According to r2SCAN, the (0001) surface of Nb5Si3 in P63/mcm has a workfunction of 3.61 eV.
At the r²SCAN+rVV10 level, a MoSe2/InSe heterobilayer shows a binding energy between the layers of 14.18 meV/Å², an interlayer spacing of 3.521 angstrom and an interface dipole Δ of -0.017 eV.